Calculated properties

When Ag₃Zn₂ (No. 43) is calculated with r2SCAN, the unscreened Drude plasma energy is 7.10 eV, the unscreened plasma energy (minimum over polarisation directions) is 6.72 eV, the −ε′/ε″ (633 nm) is 0.78, the solar absorptance of an opaque sample is 23 %, the visible light transmittance of a 10 nm film is 20 % and the width of the hyperbolic region is 0.00 eV.

We ran r2SCAN on La2Pt7Al12 (P-6) and found that its mean Bader basin volume V_Bader of La is 21.2 Å^3, its mean Bader basin volume V_Bader of Pt is 33.5 Å^3 and its mean Bader basin volume V_Bader of Al is 7.1 Å^3.

When ZnTiAs₂O₆ (No. 8) is calculated with r2SCAN, the strongest IR peak position is 514 cm-1, the absolute infrared intensity of the most intense band is 1803 km/mol, the summed IR intensity ΣI_IR is 9411 km/mol and the highest polar LO phonon frequency is 813 cm-1.

When ZnTiMo(PO₄)₃ (No. 161) is calculated with r2SCAN+U, the C11 is 217 GPa, the C12 is 124 GPa, the C13 is 97.9 GPa, the C33 is 174 GPa, the C44 is 37.5 GPa and the C14 is -0.5 GPa.

When AsI₃ (No. 148) (T = 300 K) is calculated with r2SCAN+rVV10, the frequency at which the normalised accumulated lattice thermal conductivity reaches 50% is 25 cm-1 and the frequency at which the normalised accumulated lattice thermal conductivity reaches 90% is 165 cm-1.

When BaAuSiGe₂ (No. 107) is calculated with MACE-MPA-0 (machine-learned potential), the bulk elastic modulus is 61 GPa.

We ran r2SCAN+U on Ni₂PuO₆ (No. 58) and found that its density of states at the Fermi energy including spin-orbit interaction is 0.33 per eV per atom.

We ran r2SCAN on CeMgN₂ (No. 62) and found that its energy separation between the two highest valence bands is 0.00 eV.

When Pd₂CuSn₄ (No. 12) is calculated with MACE-MPA-0 (machine-learned potential), the Hill-averaged shear modulus GH is 15.86 GPa, the modulus of elasticity (Hill average) is 44.02 GPa, the Poisson's ratio (Hill) is 0.388, the longitudinal sound speed in the polycrystalline material is 3.224 km s⁻¹, the speed of sound (shear waves, polycrystal) is 1.380 km s⁻¹ and the Debye temperature (elastic) is 167.2 K.

We ran r2SCAN+rVV10 on YAlSe₃ (No. 8) and found that its shortest Al–Se distance is 2.34 angstrom and its shortest Y–Se distance is 2.80 angstrom.

We ran r2SCAN with HSE06 band edges on the Li_Ca defect in Ca₅SeS₄ (No. 12) (4i site, fractional coordinates 0.4, 0, 0.6, growth regime where this defect forms most readily) (remark: further charges may be stable) and found that its defect formation energy with EF halfway between the VBM and CBM is 0.16 eV.

We ran r2SCAN on PdAu₂F₈ (No. 14) (T = 300 K) and found that its median group velocity vg of the heat carriers in the most thermally resistive direction is 0.81 km s⁻¹ and its median heat-carrier lifetime in the least thermally conductive direction is 11 ps.

When BaGa4O7 (Pmn21) is calculated with r2SCAN, the barium 5p occupation number per atom is 5.9, the VBM-referenced center of mass of the occupied Ba 5p partial DOS is -10.40 eV, the gallium 4s occupation number per atom is 0.5, the VBM-referenced center of mass of the occupied Ga 4s partial DOS is -5.16 eV, the gallium 4p occupation number per atom is 0.8 and the VBM-referenced center of mass of the occupied Ga 4p partial DOS is -3.05 eV.

We ran HSE06 on CdZrO3 (R-3) and found that its theoretical smallest direct gap is 4.98 eV.

When Ba₂CaNAs (No. 123) is calculated with TASK, the directionally averaged hole effective mass (harmonic mean) is 0.434 m₀.

When IrAg₇ (No. 225) is calculated with CHGNet 0.3.0 (machine-learned potential), the V/N is 17 Å^3/atom.

When KNa₂TlBr₂Cl₂ (No. 10) is calculated with PET-OMat-S+D3(BJ) (machine-learned potential), the Hill-averaged shear modulus GH is 10.52 GPa, the modulus of elasticity (Hill average) is 27.12 GPa, the highest Γ-point phonon frequency of the simulation cell is 187.5 cm-1, the enthalpy of mixing ΔH_mix from the P2/m end members KNa₂TlCl₄ and KNa₂TlBr₄ is 10.74 meV per atom, the Poisson's ratio (Hill) is 0.289 and the longitudinal sound speed in the polycrystalline material is 3.067 km s⁻¹.

When the Zn_Si defect in monoclinic ZnSiO₃ pyroxene is calculated with r2SCAN with HSE06 band edges (remark: further charges may be stable), the unpaired-spin count for q = 0 is 0.00, the unpaired-spin count for q = -1 is 1 and the unpaired-spin count for q = -2 is 0.00.

We ran r2SCAN on Ba₂Gd(CO₃)₂F₃ (No. 60) and found that its rms displacement of Ba along the a axis at 298 K is 0.097 angstrom, its root mean square displacement (RMSD) of Ba along the crystallographic b axis at 298 K is 0.090 angstrom, its rms vibrational amplitude of barium in the c direction at 298 K is 0.083 angstrom, its rms displacement of Gd along the a axis at 298 K is 0.079 angstrom, its root mean square displacement (RMSD) of Gd along the crystallographic b axis at 298 K is 0.084 angstrom and its rms vibrational amplitude of gadolinium in the c direction at 298 K is 0.076 angstrom.

When the interface of Al₀.₇₅In₀.₂₅As with In₀.₅₆₂₅Ga₀.₄₃₇₅As₀.₈₁₂₅Sb₀.₁₈₇₅ (substrate: InP(001)) is calculated with HSE06 with spin–orbit coupling, the band offset CBM(In₀.₅₆₂₅Ga₀.₄₃₇₅As₀.₈₁₂₅Sb₀.₁₈₇₅) − CBM(In₀.₂₅Al₀.₇₅As) is -0.774 eV, the band offset VBM(In₀.₂₅Al₀.₇₅As) − VBM(In₀.₅₆₂₅Ga₀.₄₃₇₅As₀.₈₁₂₅Sb₀.₁₈₇₅) is -0.572 eV, the theoretical band gap Eg of Al0.75In0.25As is 1.753 eV and the theoretical band gap Eg of In₀.₅₆₂₅Ga₀.₄₃₇₅As₀.₈₁₂₅Sb₀.₁₈₇₅ is 0.407 eV.

When CoRh4Ga5 (P4/mmm) is calculated with r2SCAN, the shortest Co–Ga distance is 2.50 angstrom and the shortest Rh–Ga distance is 2.58 angstrom.

We ran HSE06 on BaZnSnF₆ (No. 143) and found that its theoretical smallest direct gap is 5.76 eV, its theoretical Eg (with SOC) is 5.41 eV and its theoretical direct band gap with SOC is 5.73 eV.

We ran r2SCAN+SOC on the V_Ga× defect (site 1 of 3) in Sc₄PdGa₃ (No. 25) (calculated in a cell of 32 atoms) and found that its electronic DOS in a window of about ±0.4 eV centered on the Fermi energy is 0.735 states/eV per atom.

We ran r2SCAN on Y₁₂Co₆Te (No. 204) and found that its largest atomic magnetic moment is 0.95 μ_B, its volume magnetization μ0M is 0.05 T, its absolute value of the spin polarization at EF is 56 % and its E(lowest non-FM order) − E(FM) is 6 meV per magnetic atom.